Simulation summary

Crystal, Symmetry, Functional, Formation energy relative to the convex hull [meV/atom], Cohesive energy [eV atom⁻¹], DOS at the Fermi level [per eV per atom], Sommerfeld parameter γ from the bare DOS at E_F [mJ/(mol K²)], Density ρ [g/cm3]
Co9 La1 Mg2, R3̄m, r2SCAN, 81, 4.12, 0.83, 23.5, 7.17